Task: estimate the r2SCAN+rVV10 result for Ge(AsO₄)(OH)·H₂O [P1̄].
Answer: M_tot per f.u. 0.00 Bohr magnetons

Task: estimate the r2SCAN+U result for Ta2MoO6 [P-31m].
Answer: net magnetic moment 0.00 μB/formula unit

Q: What does HSE06 give for TlCoCl₃ [R3̄c]?
A: The total spin moment is 0.00 μB/formula unit.

Q: What does GGA-PBEsol give for CrGe₂S₃ [Immm] (remark: another spin order may be lower)?
A: The net magnetic moment is 4.00 μB per formula unit.

Q: What does r²SCAN give for Co₂NiGa₃ [P2₁/m]?
A: The total spin moment per formula unit is 1.84 μB.

Task: estimate the HSE06 result for DyPSe₄ [P1̄] (remark: 4f moments left out).
Answer: magnetic moment per formula unit 0.00 μB

Task: estimate the r²SCAN result for Sr₁₃Cu₂S₅ [P3m1].
Answer: total spin moment 0.00 μB per formula unit

Task: estimate the r²SCAN result for NaSi [C2/c].
Answer: total spin moment per formula unit 0.00 μB

Q: What does r²SCAN give for K₂NaIrO₄ [I4̄]?
A: The net moment per formula unit is 2.0 μB.

Q: What does r²SCAN give for Sc₅Hf₂N₇ [C2/m]?
A: The magnetic moment per formula unit is 0.00 μB.

Task: estimate the r2SCAN+rVV10 result for NaAlP8 [C2].
Answer: magnetic moment per formula unit 0.00 μB

Q: What does GGA-PBE give for TlYbI3 [Cmcm]?
A: The net moment per formula unit is 0.00 μB.

Task: estimate the r²SCAN result for Sc₂Ni₃As [P6₃/mmc].
Answer: magnetic moment 0.00 μB per formula unit

Task: estimate the r²SCAN result for K₂OsTaO₆ [P4/mmm].
Answer: net moment per formula unit 0.00 μB

Q: What does GGA-PBEsol give for MnCoAgGe [F4̄3m] (remark: another spin order may be lower)?
A: The magnetic moment per formula unit is 4.15 μB.

Task: estimate the r²SCAN result for Ba₂PdV₂O₈ [C2/m].
Answer: magnetic moment 0.00 μB per formula unit

Task: estimate the HSEsol result for LiCuCdSiS₄ [I4̄].
Answer: total magnetic moment per formula unit 0.00 μB

Q: What does r²SCAN give for hexagonal MnAs?
A: The net magnetic moment is 3.7 μB per formula unit.

Q: What does r²SCAN give for HfTaRe₂ [Fm3̄m]?
A: The M_tot is 0.00 μB per formula unit.

Task: estimate the GGA-PBE result for Mn₃Cu₃Sn₂ [P6̄m2] (remark: another spin order may be lower).
Answer: magnetic moment 8.00 μB/formula unit

Task: estimate the GGA-PBEsol result for Mn₂CoPt₉ [P3̄m1] (remark: not the ground state).
Answer: net magnetic moment 11.35 μB per formula unit

Q: What does r²SCAN give for Pd2PtAg [R3m]?
A: The total magnetic moment is 0.7 μB/formula unit.

Task: estimate the r2SCAN+D4 result for PtV₂S₇ [C2/m].
Answer: magnetic moment 0.09 μB per formula unit

Task: estimate the r²SCAN result for trigonal KLiSO₄.
Answer: M_tot per f.u. 0.00 Bohr magnetons

Q: What does r²SCAN give for Mn₂IrPtSn₂ [P4̄m2] (remark: doubtful; another spin order may be lower)?
A: The total spin moment is 7.93 μB per formula unit.

Task: estimate the WC result for CuNi₇ [Fm3̄m].
Answer: total spin moment 3.91 μB/formula unit

Q: What does HSE06 give for KMgAlAs₂ [Cccm]?
A: The magnetic moment per formula unit is 0.00 μB.

Q: What does PBEsol+SOC give for MnFe₅Al₃ [Fmm2] (remark: doubtful; another spin order may be lower)?
A: The magnetic moment per formula unit is 1.48 μB.

Task: estimate the r²SCAN result for CoCu₆Sn₆Sb₂ [P3̄m1] (remark: the magnetic order is undecided).
Answer: total spin moment 0.00 μB/formula unit

Task: estimate the r²SCAN result for LaFeNiP₂ [I4̄m2].
Answer: net moment 0.00 μB/formula unit

Q: What does r²SCAN give for CsRb₂Au₇ [Amm2]?
A: The total magnetic moment is 0.00 μB/formula unit.

Task: estimate the optB86b-vdW result for KIrSi [P4/nmm].
Answer: total magnetic moment per formula unit 0.00 μB